Calculated properties

* Ra<sub>2</sub>SrWO<sub>6</sub> [C2/m]: r²SCAN conventional cell volume (Z = 2) 327.9 Å³
* LaNi<sub>2</sub>B<sub>2</sub>C [I4/mmm]: GGA-PBEsol conventional cell volume (12 atoms) 136.5 Å³
* TiFe2 [I4/mmm]: r²SCAN conventional cell volume (6 atoms) 79.02 Å³
* WRh<sub>3</sub> [Pm-3m]: HSE conventional cell volume 55.48 Å³, number of atoms in the cell 4
* Pt2CuAl [P4/mmm]: GGA-PBEsol conventional cell volume 54.44 Å³, number of atoms in the cell 4, volume per atom 13.61 Å³
* K2Ti3O7 [P21/m]: r²SCAN conventional cell volume (24 atoms) 320.4 Å³
* Ru<sub>2</sub>Cu<sub>4</sub>Al<sub>5</sub>In<sub>3</sub> [C2]: PET-OMat-S (machine-learned potential) conventional cell volume 463.2 Å³, number of formula units Z 2, volume per atom 16.54 Å³
* Ti6Al2N [Fm-3m]: HSE conventional cell volume (36 atoms) 537.5 Å³